Q: What does r²SCAN+rVV10 give for I-42d SiO2(101) on P42/mbc SeO2(100)?
A: The shortest interfacial contact distance is 1.65 Å.

Q: What does r²SCAN+rVV10 give for the Nb3Au (100)/Bi2O3 (010) interface?
A: The shortest interfacial contact distance is 1.91 Å and the interface dipole Δ is 1.03 eV.